First-principles data

NaPd3Te2 in P6/mmm, no. 191 was studied in r2SCAN+rVV10, where its unit cell volume equals 132.2 Å³, its number of atoms in the cell equals 6 and its volume per atom equals 22.03 Å³.
Within r2SCAN+D4, hexagonal Ge2Sb2Te5 in P-3m1 is found to have a unit cell volume of 276.5 Å³, a number of atoms in the cell of 9 and a volume per atom of 30.72 Å³.
CaMg5Ga2 in Immm, no. 71 was studied in DFT (r2SCAN), where its unit cell volume equals 368.5 Å³ and its number of formula units Z equals 2.
Within SevenNet-l3i5 (machine-learned potential), nickel monoboride in Pm-3m, no. 221 is found to have a unit cell volume (2 atoms) of 15.28 Å³ and a volume per atom of 7.641 Å³.
Within DFT-PBEsol, gallium monoarsenide in P6_3/mmc, no. 194 is found to have a unit cell volume (4 atoms) of 75.69 Å³ and a volume per atom of 18.92 Å³.
Within DFT-PBEsol, Ni5Au3 in Cmmm, no. 65 is found to have a unit cell volume of 206.6 Å³ and a number of formula units Z of 2.
ZrMoAl in Cmcm, no. 63 was studied in DFT (r2SCAN), where its unit cell volume (Z = 8) equals 430.1 Å³.
Within r2SCAN+SOC, Pb2HfSe4 in I4/mmm is found to have a unit cell volume of 405.7 Å³ and a number of formula units Z of 2.
Within PET-OMAD-S (machine-learned potential), La2CdPb in Amm2 is found to have a unit cell volume of 253.7 Å³ and a number of formula units Z of 2.
MgSc7 in P-6m2, no. 187 was studied in DFT (LDA), where its unit cell volume equals 178.8 Å³, its number of formula units Z equals 1 and its volume per atom equals 22.35 Å³.
MnPd2Co in I4/mmm was studied in DFT (LDA), where its unit cell volume equals 102.6 Å³, its number of atoms in the cell equals 8 and its volume per atom equals 12.83 Å³.
Within DFT-PBEsol, Hg3ZnS4 in I-42m, no. 121 is found to have a unit cell volume of 378.0 Å³, a number of formula units Z of 2 and a volume per atom of 23.62 Å³.